| Crystal | Symmetry | Functional | Result |
|---|---|---|---|
| La2YAl2 | P4/mbm | r2SCAN | Fermi-level DOS projected onto La 5d orbitals (per eV per La atom) 1.10; Fermi-level DOS projected onto La 4f orbitals (per eV per La atom) 0.089; Fermi-level DOS projected onto Y 4d orbitals (per eV per Y atom) 0.84; Fermi-level DOS projected onto Al 3p orbitals (per eV per Al atom) 0.79 |
| Ba2Ir12Si7 | P-6 | r2SCAN | optical dielectric constant (real part, 633 nm) 2.9; imaginary part of the dielectric function at 633 nm 23 |
| NiSb3(PO4)6 | R3 | r²SCAN+U | volume per atom 12.9 Å3/atom |
| ZrVP | Pnma | r2SCAN | G 115 GPa; elastic modulus (E) 286 GPa; Poisson's ratio ν 0.24; crystallographic density D_x 6.27 g/cc; bulk modulus under hydrostatic loading 185 GPa; Ranganathan–Ostoja-Starzewski anisotropy index 0.38 |